DFT results

Q: What does r2SCAN+rVV10 give for a KTbCdTe3(010) slab in Cmcm, #63 (remark: 4f levels left out)?
A: The surface ionization energy is 3.68 eV.

Q: What does DFT-r2SCAN give for an AgCuAl2O4(10-10) slab in P-6m2, #187 (AgO2-terminated, with 2 Al beneath, from the bulk band edges)?
A: The surface ionization energy is 4.84 eV.

Task: estimate the DFT-r2SCAN result for a Cu2HgSiSeS3(110) slab in Cm, #8 (terminated by a half layer of Hg, with S beneath, from the bulk band edges).
Answer: surface ionization energy 5.05 eV

Task: estimate the GAM result for a monoclinic TbHO2(010) slab (3.6 Å film).
Answer: surface ionization energy 3.04 eV

Task: estimate the r2SCAN+rVV10 result for a NaLi2Sb(110) slab in Fm-3m, #225 (12.0 Å film).
Answer: surface ionization energy 3.92 eV

Task: estimate the HSE06+D3 result for a sheet of InGeS3 in P-31m (1 layer).
Answer: surface ionization energy 6.88 eV

Task: estimate the DFT-HSE06 result for a Tl2Nb6VCl18(10-11) slab in R-3, #148 (Cl-terminated, with 2 Cl beneath, from the bulk band edges).
Answer: surface ionization energy 5.08 eV

Task: estimate the HSE06+D3 result for a nanosheet of CBiO3 in R-3m, #166 (2 layers).
Answer: surface ionization energy 5.80 eV

Task: estimate the r2SCAN+rVV10 result for an InSbS3(001) slab in Pnma, #62.
Answer: surface ionization energy 6.18 eV

Task: estimate the DFT-HSE06 result for the (110) surface of CsMnF4 in P4/n (ending in F over F and CsMn, from the bulk band edges).
Answer: surface ionization energy 7.38 eV

Q: What does DFT-HSE06 give for a C4H6ClCuN10(010) slab in P2/c, #13 (Cl-terminated, with a half layer of H and 2 C beneath, from the bulk band edges)?
A: The surface ionization energy is 6.73 eV.

Task: estimate the DFT-HSE06 result for the (001) surface of ZnMoF5 in C2/c (ending in half a plane of ZnF over F, from the bulk band edges).
Answer: surface ionization energy 8.28 eV

Q: What does r2SCAN+rVV10 give for an Ag2PtF6(10-11) slab in R-3, #148 (F-terminated, with Ag beneath, from the bulk band edges)?
A: The surface ionization energy is 7.00 eV.

Task: estimate the DFT-r2SCAN result for a PbCdUO6(100) slab in Cmmm, #65.
Answer: surface ionization energy 6.94 eV

Q: What does DFT-r2SCAN give for a SrMgSi(100) slab in Pnma, #62 (Sr-terminated, with Mg beneath, from the bulk band edges)?
A: The surface ionization energy is 1.81 eV.

Q: What does DFT-r2SCAN give for an AgScSnS4(001) slab in Imma, #74 (Ag-terminated, with 2 S beneath, from the bulk band edges)?
A: The surface ionization energy is 5.57 eV.